DFT results

We ran r2SCAN+rVV10 shifted to the HSE06 gap on C16H15NO5S in P-1 and found that its 589 nm refractive index for polarization 40° off the c-axis is 1.69, its n (λ = 589 nm, E at 30° to a) is 1.83 and its refractive index at 589 nm in a direction 39° from the b axis is 1.93.